Crystal; Space group; Case; Method; Remark; Result
HfPd3Rb2S6; Fmmm; -; r²SCAN; -; ΔE_f -1.17 eV per atom
HfSc2O5; P-1; -; HSE06; -; theoretical lowest direct bandgap 5.80 eV
C11H11BrO2S; P-1; -; r2SCAN+rVV10; -; "energy above the hull (EAH) 274 meV atom⁻¹; cohesion energy 4.73 eV per atom; ρ_calc 1.75 g/cm3"
Cu5Co3; P4/mmm; -; r²SCAN; -; "ρ_calc 9.14 g/cm3; energy relative to competing phases 45 meV atom⁻¹; cohesion energy 4.16 eV per atom; total DOS at the Fermi energy 0.43 per eV per atom"
La6SnS4; Cmcm; -; r2SCAN+rVV10; -; electronic density of states at the Fermi level N(E_F) 0.63 per eV per atom
WSi; P4/nmm; -; r²SCAN; -; "a-axis lattice constant 3.167 Å; c 5.578 Å; ρ_calc 12.58 g/cm3; average nearest-neighbor distance ⟨d_NN⟩ 2.567 Å"
Ga4Au3RbS8; Pbam; -; r2SCANh, of the electrons alone, at long wavelengths; -; "RI 2.214; birefringence Δn 0.436"
Ag3YF6; R-3c; -; r2SCAN shifted to the HSE06 gap; -; "direct optical absorption onset E_onset at 1 μm⁻¹ 4.11 eV; theoretical excess of the optical onset over the energy gap 0.63 eV; direct optical absorption onset E_onset at 10 μm⁻¹ 5.83 eV; α_dir(589 nm) 0.00 per μm; photovoltaic efficiency limit of a 0.5 μm film from direct optical transitions 0.1 %"
interfacial In on Si lattice sites at the Al(001)/Si(001) contact; -; 0.42 × 10¹⁴ atoms per square centimeter; r²SCAN; "another sort of site lies lower; an idealized interface; this method failed its lab check"; change in n-type Schottky barrier height (doped − undoped) 0.00 eV
Ti2MnGeO6; R3; absolute temperature 300 K; r2SCAN+U; -; "100 × F_cubic/F_harmonic at classical thermal displacements 16; four-phonon share of heat-carrying phonon scattering in per cent 12; coherences' conductivity κ_C as a percentage of total lattice thermal conductivity 42"
Dion–Jacobson Ta2NdRbO7; P4/mmm; -; r²SCAN; has imaginary modes; "high-frequency dielectric constant 3.83; RI 1.96; birefringence Δn 0.137; electronic zero-frequency reflectivity R(0) 0.105; electronic polarizability 19.4 Å³ per formula unit; ω_LO,max 920 cm-1"
thallium chloride; Cmcm; -; r2SCAN+rVV10; -; "F_vib(50 K) 11 meV atom⁻¹; F_vib(100 K) 0.0 meV atom⁻¹; F_vib(200 K) -38 meV atom⁻¹; F_vib(298 K) -88 meV atom⁻¹; F_vib(600 K) -287 meV atom⁻¹; F_vib(1000 K) -610 meV atom⁻¹"
Nb3TeI7; P3m1; -; r2SCAN+rVV10; -; theoretical lowest direct bandgap 0.62 eV
Sc2S3; Pnma; at 600 K; r²SCAN; -; "lattice thermal conductivity κ_L in the a direction 1.7 W/(m K); κ_L,b 1.2 W/(m K); lattice thermal conductivity κ_l in the c direction 1.3 W/(m K)"
Cd0.125Mg0.875S0.625Se0.375/InAs0.5625P0.4375 on InP(110); -; -; HSE06 with spin–orbit coupling; this method failed a lab check: barrier for electrons; conduction-band offset (second layer minus the first layer) -0.775 eV
Zr16.4Hf8.3Ta7.4O67.9 glass; -; -; r²SCAN; a learned potential made the glass; static dielectric constant 21.706